formula & symmetry & method & electron effective mass [m_0] \\
\hline
Ba$_2$Cr$_2$CsH$_{11}$ & I4/mmm, No. 139 & r2SCAN & 2.20 \\